| Formula | Symmetry | System | Theory | Remark | Result |
|---|---|---|---|---|---|
| Cr3Sn2Se6 | No. 12 | - | r2SCAN | - | ρ × λ (worst axis) 65.9 ×10⁻¹⁶ Ω m²; transport spin polarization 89 % |
| FrRb4Br5 | No. 71 | - | r2SCAN+rVV10 | - | density-of-states mass of conduction electrons 0.37 m_0; effective DOS Nc (T = 300 K) 5.7e+18 cm⁻³; energy difference between the first and second conduction bands 1.02 eV; hole effective mass mp* 1.3 m_0; hole DOS mass mdh 5.1 m_0; valence-band effective DOS at 300 K 2.9e+20 cm⁻³ |
| tetragonal BTO | No. 99 | Ni(Ti) center | r2SCAN with HSE06 band edges | further charges may be stable; By its imaginary polar vibration the perfect crystal would distort at 0 K, and these numbers are for the undistorted form | PL band width W(300 K) for electron capture by the 0 state 0.70 eV |
| stannite Cu2CdGeTe4 (1 1 0) surface | - | top layer CdGeTe2, then Te, from the bulk band edges | r2SCAN+rVV10 | - | surface ionisation energy 5.16 eV |
| PdCu5 | No. 38 | - | r2SCAN | - | principal component of the electric field gradient at the palladium site -3.92 ×10²¹ V/m²; quadrupole asymmetry parameter for palladium 0.34; magnitude of the Pd quadrupole coupling constant 62.6 MHz; highest Pd NQR frequency 18.4 MHz |
| wurtzite ZnO | P63mc | N on O's site next to N on O's site | HSE06 | the host may rearrange around N_O–N_O(+3); the host may rearrange around N_O(+3) | E_bind (positive means attraction) for (N(O)–N(O))^+3 formed from N(O)^0 + N(O)^+3 3.73 eV |
| D022 VPt3 | I4/mmm | +2% biaxial strain in the (100) plane | HSE06 | - | lowest optical-branch frequency at the BZ center (negative for an imaginary mode) 68.61 cm^-1 |
| HgZn3Se4 | No. 31 | p-type carriers | r2SCAN + SOC | - | 900 K Seebeck coefficient when doped to 1e+18 carriers per cubic centimeter 648 uV/K; 900 K Seebeck coefficient when doped to 1e+19 carriers per cubic centimeter 459 uV/K; 900 K Seebeck coefficient when doped to 1e+20 carriers per cubic centimeter 270 uV/K; 900 K Seebeck coefficient when doped to 1e+21 carriers per cubic centimeter 116 uV/K |
| In4AsSb3 | No. 25 | under biaxial strain of -2% in the (001) plane | PET-OMat-S (machine-learned potential) | - | energy relative to the unstrained structure 4.529 meV per atom; mean in-plane normal stress in the tension-positive convention -1.095 GPa |
| RbTlRhF6 | No. 149 | - | HSE06 | - | calculated minimum vertical gap between the valence and conduction bands 0.93 eV |
| MnAuTe2 | No. 166 | - | r2SCAN+rVV10 | - | E_f -0.21 eV atom⁻¹ |
| HfCoSi | No. 63 | - | r2SCAN | - | calculated energy gap including spin-orbit interaction 0.00 eV |
| Ga4SiGe3P4 | No. 8 | - | HSE06 | - | V/N 21.0 Å3/atom |
| Cs3YTa2O8 | No. 164 | - | r2SCAN | - | Cs 5p orbital occupancy per atom 5.9; barycentre of the filled part of the Cs 5p band referenced to the valence band edge Ev -6.43 eV; Y 4d orbital occupancy per atom 1.1; barycentre of the filled part of the Y 4d band referenced to the valence band edge Ev -2.29 eV; Ta 5d orbital occupancy per atom 2.6; barycentre of the filled part of the Ta 5d band referenced to the valence band edge Ev -2.43 eV |
| Sc4GeBr6 | No. 55 | - | r2SCAN+rVV10 | - | Sc 3d orbital occupancy per atom 1.7; occupied Sc 3d band centre relative to EF -3.01 eV; Ge 4s orbital occupancy per atom 1.4; occupied Ge 4s band centre relative to EF -9.10 eV; Ge 4p orbital occupancy per atom 3.4; occupied Ge 4p band centre relative to EF -2.45 eV |
| La3Mg2Zn | No. 123 | - | r2SCAN | - | reflectivity at 450 nm 61 %; reflectivity at 550 nm 58 %; reflectivity at 633 nm 60 %; reflectivity at 650 nm 60 % |